Calculated properties

Formula; Space group; Method; Net moment [μB/formula unit]
orthorhombic NaNp2S3; Immm; r2SCAN meta-GGA; 8.64
tetragonal Mn2VGa; P4/mmm; r2SCAN meta-GGA; 4.02